DFT results

Eu₂O₂Se (space group P3̄m1, No. 164) (under uniaxial strain of -1% in the [112̄0] direction) was studied in PBEsol, where its lowest optical phonon frequency at Γ (imaginary shown as negative) equals 97.34 cm-1.
Sn₂IrLa₅ (space group Pbam, No. 55) was studied in r²SCAN, where its mean atoms-in-molecules (AIM) charge on La equals 1.22 e, its mean atoms-in-molecules (AIM) charge on Ir equals -2.27 e and its mean atoms-in-molecules (AIM) charge on Sn equals -1.91 e.
Within r²SCAN, Ni₂Mg₃Si₄ (space group C2/m, No. 12) is found to have a main component V_zz of the EFG tensor at Ni of 2.90 ×10²¹ V/m², a η_Q(Ni) of 0.44, a magnitude of e²qQ/h at the Ni site of 11.4 MHz and a position of the highest-frequency peak in the nickel NQR spectrum of 5.87 MHz.
Cr₃Ta₃Ge₂ (space group R32, No. 155) was studied in PET-OMat-S (machine-learned potential), where its lowest optical phonon frequency at Γ (imaginary shown as negative) equals 110.2 cm-1.
A Si-for-Ga substitution in GaTeF (space group Pm, No. 6) (Wyckoff 1b, (x, y, z) = (0.14, 0.5, 0.52)) was studied in r2SCAN+rVV10 with HSE06 band edges (remark: further charges may be stable), where its (+1/-1) CTL above the VBM equals 2.19 eV and its (+1/-1) CTL below the CBM equals 0.69 eV.
Within r²SCAN, Ca2Ni3CuSb4 (space group P-4m2) is found to have a 3d-projected local density of states at the Fermi level per eV per calcium atom of 0.21, a 3d-projected local density of states at the Fermi level per eV per nickel atom of 0.54, a 3d-projected local density of states at the Fermi level per eV per copper atom of 0.12, a 5s-projected local density of states at the Fermi level per eV per antimony atom of 0.045 and a 5p-projected local density of states at the Fermi level per eV per antimony atom of 0.37.
Within r²SCAN, Sr3ZnAl3 (space group C2/m) (remark: metallic, and in good metals electrons carry most of the heat) is found to have a B/G of 1.52, a speed of longitudinal sound waves of 4.40 km s⁻¹, a shear sound velocity of 2.61 km s⁻¹, an average elastic wave velocity v_m of 2.89 km s⁻¹, a Debye temperature θ_D of 279 K and a theoretical minimum κ_L of 0.56 W/mK.
Within r2SCAN+rVV10, La2NF2 (space group P-3m1) (remark: metallic, and in good metals electrons carry most of the heat) is found to have a B/G of 2.30, a speed of longitudinal sound waves of 5.21 km s⁻¹, a shear sound velocity of 2.73 km s⁻¹, an average elastic wave velocity v_m of 3.05 km s⁻¹, a Debye temperature θ_D of 354 K and a theoretical minimum κ_L of 0.90 W/mK.
HfTcSn (space group I4/mmm) was studied in r²SCAN, where its worst-axis ρ_0λ equals 108 ×10⁻¹⁶ Ω m².
The 99Ru Mössbauer spectrum of RuSr₂TlO₆ (space group C2/m, No. 12) was studied in r²SCAN, where its Ru IS vs. Ru metal equals 0.04 mm/s, its quadrupolar coupling constant at the Ru nucleus equals -0.04 mm/s, its main component V_zz of the EFG tensor at Ru equals -0.55 ×10²¹ V/m² and its η_Q(Ru) equals 0.71.
Within PBEsol, Sb substituting for Te (next to 3 Cd and 1 Zn) in CdZn3Se2Te2 (space group P3m1) (12.5% Sb) (remark: doubtful: the moment doesn't fit the electron count, so bands are partly filled on this k-mesh) is found to have a theoretical E_LUMO − E_HOMO of 0.000 eV.
Within r2SCAN50, C40 CrSi₂ (under uniaxial strain of +1% in the [112̄0] direction) is found to have a theoretical smallest direct gap of 4.299 eV. As measured, unstrained CrSi2 (P6222) has a smallest direct gap of 0.67 eV (optical absorption).
Within HSE06, Pr₂I₆O₁₈ (space group P2₁/c, No. 14) (remark: 4f levels left out) is found to have a theoretical band gap of 4.92 eV.
Within r²SCAN, CuLaGe₃ (space group I4mm, No. 107) is found to have a theoretical band gap of 0.00 eV.
HgRb₂Se₂ (space group Ibam, No. 72) was studied in r2SCAN+rVV10, where its B/G equals 3.14, its speed of longitudinal sound waves equals 2.49 km s⁻¹, its shear sound velocity equals 1.18 km s⁻¹, its average elastic wave velocity v_m equals 1.33 km s⁻¹, its Debye temperature θ_D equals 121 K and its theoretical minimum κ_L equals 0.25 W/mK.
Within r2SCAN + SOC, electrons in alpha-HgI₂ (space group P4₂/nmc, No. 137) is found to have a peak τ-scaled power factor σS²/τ at room temperature under the constraint abs(S) ≥ 100 μV K⁻¹ of 1.8 ×10¹⁰ W/(m K² s), a peak τ-scaled power factor σS²/τ at 600 K under the constraint abs(S) ≥ 100 μV K⁻¹ of 4.8 ×10¹⁰ W/(m K² s) and a peak τ-scaled power factor σS²/τ at 900 K under the constraint abs(S) ≥ 100 μV K⁻¹ of 11 ×10¹⁰ W/(m K² s).